According to r²SCAN, Mg4 O30 Zr13 in P$\bar{1}$ has a high-frequency dielectric constant ε$_∞$ (r2SCAN) of 4.47.